Rb$_{3}$(B$_{12}$H$_{12}$)Br [R$\bar{3}$m, no. 166], electrons by r²SCAN with spin–orbit coupling => S (600 K, doping 1e+18 cm⁻³) -475 uV/K, S (600 K, doping 1e+19 cm⁻³) -280 uV/K, S (600 K, doping 1e+20 cm⁻³) -111 uV/K
Ti$_{4}$AlGeN$_{2}$ [P$\bar{6}$m2, no. 187], (11$\bar{2}$0) surface, 4.5 Å thick by DFT-HSE06 => N(E) within ~0.2 eV of E$_{F}$ 0.488 states/eV per atom